compound; space group; functional; result
orthorhombic Sc₂Co₂Si; Immm; r2SCAN; "nearest neighbours (Co–Co) 2.25 Å; nearest neighbours (Co–Si) 2.37 Å; nearest neighbours (Sc–Co) 2.72 Å"
monoclinic C₁₃H₁₇BrClNO₂; P2₁; r2SCAN+rVV10; "nearest neighbours (C–H) 1.09 Å; nearest neighbours (C–N) 1.15 Å; nearest neighbours (C–O) 1.42 Å; nearest neighbours (C–Cl) 1.81 Å; nearest neighbours (C–Br) 1.98 Å"
C18H22Cl4N6O4Pt; P-1; r2SCAN+rVV10; "nearest neighbours (N–H) 1.01 Å; nearest neighbours (C–H) 1.08 Å; nearest neighbours (O–N) 1.23 Å; nearest neighbours (C–N) 1.30 Å; nearest neighbours (C–C) 1.39 Å; nearest neighbours (Pt–N) 2.03 Å"
triclinic Bi₂CuVO₇; P-1; r2SCAN+U; "nearest neighbours (V–O) 1.68 Å; nearest neighbours (Cu–O) 1.82 Å; nearest neighbours (Bi–O) 2.28 Å"
orthorhombic BaNb₅O₁₃; Pbcm; r2SCAN; "nearest neighbours (Nb–O) 1.85 Å; nearest neighbours (Ba–O) 2.65 Å"
Rb3Ce2PuSe6; C2/m; r2SCAN+rVV10; "nearest neighbours (Pu–Se) 2.95 Å; nearest neighbours (Ce–Se) 2.99 Å; nearest neighbours (Rb–Se) 3.43 Å"
hexagonal Pd₂V₃TeS₆; P-62m; r2SCAN; "nearest neighbours (V–S) 2.31 Å; nearest neighbours (Pd–S) 2.38 Å; nearest neighbours (Te–S) 2.57 Å"
tetragonal Pd₅Ag₂Bi; I4/mmm; r2SCAN; "nearest neighbours (Pd–Ag) 2.81 Å; nearest neighbours (Pd–Bi) 2.85 Å; nearest neighbours (Pd–Pd) 2.85 Å"
hexagonal Sc₃Mo₂Si₃; P6₃/mcm; r2SCAN; "nearest neighbours (Mo–Mo) 2.63 Å; nearest neighbours (Sc–Si) 2.69 Å"
triclinic C₂₄H₂₇NO₆; P1; r2SCAN+rVV10; "nearest neighbours (H–O) 0.97 Å; nearest neighbours (H–N) 1.02 Å; nearest neighbours (C–H) 1.08 Å; nearest neighbours (C–O) 1.21 Å; nearest neighbours (C–C) 1.37 Å"
Y2AuIn; Amm2; r2SCAN; "nearest neighbours (Au–In) 2.98 Å; nearest neighbours (Y–Au) 3.06 Å"
monoclinic NaGd₂WO₆; C2/m; r2SCAN+U; "nearest neighbours (W–O) 1.92 Å; nearest neighbours (Na–O) 2.22 Å; nearest neighbours (Gd–O) 2.28 Å"
tetragonal MgInVO₄; P4₁22; r2SCAN+U; "nearest neighbours (V–O) 2.00 Å; nearest neighbours (In–O) 2.06 Å; nearest neighbours (Mg–O) 2.07 Å"
tetragonal Rb₄Ag₃Cl₁₀; I4/mmm; r2SCAN+rVV10; "nearest neighbours (Ag–Cl) 2.51 Å; nearest neighbours (Rb–Cl) 3.23 Å"
tetragonal KCoO₂; P4/nmm; r2SCAN+U; "nearest neighbours (Co–O) 1.73 Å; nearest neighbours (K–O) 2.70 Å"
trigonal Rb₃Ge₂TaO₈; P-3m1; r2SCAN; "nearest neighbours (Ge–O) 1.69 Å; nearest neighbours (Ta–O) 1.97 Å; nearest neighbours (Rb–O) 2.66 Å"